## Sc2InAlN4 in Cmmm
rev-vdW-DF2 results
average volume per atom: 11.0 Å³ per atom

## HfNb2Te6 in P-31m
r²SCAN+D3(BJ) results
density of electronic states g(E) within roughly 0.4 eV on either side of the Fermi level: 0.554 states/eV per atom
maximum phonon frequency at Γ (simulation cell): 236.3 1/cm
ΔE_mix vs. P-3m1 HfTe2 and P-3m1 NbTe2: 30.04 meV atom⁻¹

## KCaVO4 in Cc
HSE06 results
average volume per atom: 20.3 Å³ per atom

## Y6AsP2Se3 in C2/m
r²SCAN results
Drude plasma energy ħΩ_p: 3.94 eV
vF,rms: 6.54 ×10⁵ m/s
λ × ρ0: 21.8 ×10⁻¹⁶ Ω m²
minimum plasma frequency: 3.35 eV
max. plasma freq.: 4.23 eV
product of resistivity and electron mean free path along the most favourable axis: 19.4 ×10⁻¹⁶ Ω m²

## Mg(BH4)2 in P42nm
r²SCAN results
average volume per atom: 8.6 Å³ per atom

## Ga3PTe3 in Cm
r²SCAN + SOC results
remark: The undoped crystal's own electrons and holes change the coefficient by 10 μV/K or more up to 10¹⁹ per cm³ at 300 K, up to 10²⁰ at 600 K and up to 10²⁰ at 900 K, and the second set's often at heavier doping and lower temperature too. Those values, of which some even have their sign reversed, hang on the gap, and on giving electrons and holes the same relaxation time. r2SCAN usually makes a gap too narrow. HSE06 gives these bands a gap of 0.38 eV
intrinsic thermopower at 300 K with a scattering rate proportional to the density of states: -103 μV K⁻¹
intrinsic thermopower at 600 K with a scattering rate proportional to the density of states: -75 μV K⁻¹
intrinsic thermopower at 900 K with a scattering rate proportional to the density of states: -72 μV K⁻¹

## VMoB3 in Cmcm
r²SCAN results
modulus of rigidity: 228 GPa
Young's modulus E: 548 GPa
ν: 0.20
crystal density: 6.76 g/cm3
bulk modulus: 307 GPa
elastic anisotropy index Aᵁ: 0.06

## Ga2SbAs in I-42d
HSE06 + SOC results
undoped thermopower at 600 K with ∇T along a: -583 μV K⁻¹
undoped thermopower at 900 K with ∇T along a: -402 μV K⁻¹
thermoelectric power of the undoped crystal parallel to the c axis at 600 K: -572 μV K⁻¹
thermoelectric power of the undoped crystal parallel to the c axis at 900 K: -383 μV K⁻¹

## YCu3(OH)6Cl3 in P-3m1, at 300 K
r²SCAN results
frequency at which the normalised accumulated lattice thermal conductivity for 100 nm crystallites reaches 50%: 67 1/cm
frequency at which the normalised accumulated lattice thermal conductivity for 100 nm crystallites reaches 90%: 224 1/cm

## TiAl(101)/YOF(0001) (rhombohedral oxyfluoride type)
r²SCAN+rVV10 with HSE06 band edges results
n-type barrier height: 2.02 eV

## SrAgBiSe3 in P21/m
r²SCAN+rVV10 results
convex hull distance ΔE_hull: 31 meV atom⁻¹
cohesion energy: 3.61 eV/atom
crystal density: 6.58 g/cm3
ΔEf with SOC: -0.934 eV/atom

## Ba2AgB2S6 in C2/m
PBEsol results
average volume per atom: 22.3 Å³ per atom

## Mg5PdAg4 in P4/mmm
r²SCAN results
energy width ΔE of the hyperbolic window: 0.00 eV
mean imaginary part of the interband dielectric function from 800 to 2500 nm: 18

## Cs4CrSiBr12 in R-3m
PBEsol+DMFT results
maximum long-time d-shell magnetic moment in the paramagnetic phase: 3.148 μB
largest instantaneous d-electron local moment: 3.374 μB

## Pm-3m LaMg(110) on R-3m PtTe(0001)
r²SCAN+rVV10 results
ideal work of separation: 1.77 J/m²
shortest distance across the interface: 2.81 Å
work function difference (LaMg minus PtTe): -1.39 eV

## BaW2O6(TeO3) in Pnma
r²SCAN results
convex hull distance ΔE_hull: 0.0 meV atom⁻¹
cohesion energy: 5.81 eV/atom
crystal density: 6.65 g/cm3
ΔEf with SOC: -2.277 eV/atom

## orthorhombic GeS in Pnma, F on S's site
r²SCAN+rVV10 with HSE06 band edges results
(+1/-1) transition level above the valence band: 1.05 eV
(+1/-1) transition level below the conduction band: 0.64 eV

## B8 BaO, -1.6% biaxial strain in the (11-20) plane
LDA results
median photon energy hν for optical transitions: 7.212 eV
E_strained − E_unstrained: 4.452 meV atom⁻¹
average in-plane stress (tensile positive): -2.279 GPa

## SrCa2Sn3Te6 in C2/m
r²SCAN+rVV10 results
convex hull distance ΔE_hull: 58 meV atom⁻¹
cohesion energy: 3.72 eV/atom
crystal density: 5.37 g/cm3
ΔEf with SOC: -1.053 eV/atom

## La2Cu15Ag2 in R-3m
r²SCAN results
La 5d partial density of states at the Fermi level per eV per La atom: 1.46
La 4f partial density of states at the Fermi level per eV per La atom: 0.085
Cu 3d partial density of states at the Fermi level per eV per Cu atom: 0.14
Ag 4d partial density of states at the Fermi level per eV per Ag atom: 0.061

## Tl2Ni3PtS6 in P-3m1
r²SCAN results
convex hull distance ΔE_hull: 7 meV atom⁻¹
cohesion energy: 3.96 eV/atom
crystal density: 6.58 g/cm3
ΔEf with SOC: -0.477 eV/atom

## C19H14O2 in P-1
r²SCAN+rVV10 results
hole effective mass at 6° from [110]: 6.6 mₑ
hole effective mass at 8° from [1−10]: 15 mₑ
hole effective mass at 10° from the normal to the ab plane: 18 mₑ

## Zr2ON2 in P1
r²SCAN results
slope of Eg versus pressure: -3.7 meV/GPa
calculated band-gap deformation potential dE_g/d ln V: 0.79 eV
calculated V(∂Eg^dir/∂V): 0.11 eV
bulk modulus: 212 GPa

## a-La2Si2O7/3C-SiC interface
dielectric-dependent PBE0 results
remark: a learned potential made the glass; this method failed its lab check
calculated Eg (insulator): 6.755 eV

## Ag2NiVSe4 in P-42m
r²SCAN+rVV10 results
slope of Eg versus pressure: -58.3 meV/GPa
calculated band-gap deformation potential dE_g/d ln V: 1.70 eV
calculated V(∂Eg^dir/∂V): 1.29 eV
volume dependence of the magnetic moment, ∂ln m/∂ln V: 0.39
bulk modulus: 29.2 GPa

## Pb3Si5 in I-42m
HSE12 results
frequency of the lowest Γ-point optical mode (negative values denote imaginary frequencies): 55.98 1/cm

## tetragonal NbAs(103)/rhombohedral KNdS2(10-14) interface
r²SCAN+rVV10 results
remark: this method failed a lab check: work of separation
ideal work of separation: 0.57 J/m²

## NiCoCrO4 in P4122
r²SCAN+U results
electric field gradient Vzz at Ni: -0.94 ×10²¹ V/m²
asymmetry parameter η of the Ni EFG tensor: 0.89
magnitude of the Ni quadrupole coupling constant: 3.69 MHz
position of the highest-frequency peak in the nickel NQR spectrum: 2.08 MHz
electric field gradient Vzz at Co: 15.1 ×10²¹ V/m²
asymmetry parameter η of the Co EFG tensor: 0.38

## Pd4Cu3Sn2 in C2/m, +1% biaxial strain in the (100) plane
SevenNet-l3i5 (machine-learned potential) results
average volume per atom: 15.6 Å³ per atom

## TaMoFe4 in P-3m1
r²SCAN results
magnetic moment per atom: 1.34 Bohr magnetons per atom

## amorphous TiO2, interstitial F, mean over sites, Fermi level at the valence band's top, against F2 molecules
HSE06 results
remark: this method failed its lab check; a learned potential made the glass
formation energy of the defect with charge -1: 0.39 eV

## MnFe7 in I4/mmm
r²SCAN results
remark: doubtful
density of electronic states g(E) within roughly 0.4 eV on either side of the Fermi level: 0.530 states/eV per atom
spin polarisation of the electronic states near the Fermi level: -11.99 %
maximum spin magnetic moment on a single atom: 2.693 μB